Formula  Symmetry  Theory  Result
ZrWSi₂  #47  LDA  unit cell volume (4 atoms) 61.66 Å³
L12 AuCu3  Pm-3m  LDA  unit cell volume (Z = 1) 49.36 Å³
Bi4As2SeS3  Cm  SevenNet-l3i5 (machine-learned potential)  unit cell volume (20 atoms) 556.0 Å³
Ti₂Co₁₂P₇  #174  PBEsol  unit cell volume 228.4 Å³; number of atoms in the cell 21; volume per atom 10.88 Å³
SiSn  Pmma  vdW-DF2  unit cell volume 119.7 Å³; number of atoms in the cell 4; volume per atom 29.92 Å³
C₇H₄BrNO  #4  r2SCAN+D3(BJ)-ATM  unit cell volume (Z = 2) 324.7 Å³
FeTi3TaO10  Imma  r2SCAN+U  unit cell volume 714.6 Å³; number of formula units Z 4; volume per atom 11.91 Å³
TaVMo  #156  PBE  unit cell volume (3 atoms) 47.62 Å³
LiHSe  Ama2  PBEsol  unit cell volume 211.8 Å³; number of formula units Z 4
RhCu₂Mg₃  #123  HSE06  unit cell volume (6 atoms) 92.49 Å³
PtNi₃GeSi₃  #6  MACE-MPA-0 (machine-learned potential)  unit cell volume (8 atoms) 106.6 Å³
wurtzite CdTe  -  r2SCAN  unit cell volume (4 atoms) 139.9 Å³; volume per atom 34.98 Å³
In4B  Cmmm  r2SCAN  unit cell volume 2712 Å³; number of atoms in the cell 120
Pt3Au  Pm-3m  PBEsol  unit cell volume (4 atoms) 61.86 Å³
NaCl-type LiI  -  PET-OMAD-S (machine-learned potential)  unit cell volume (8 atoms) 205.2 Å³
Zn8S5Se3  P3m1  Stillinger-Weber (force field)  unit cell volume 335.4 Å³; number of formula units Z 1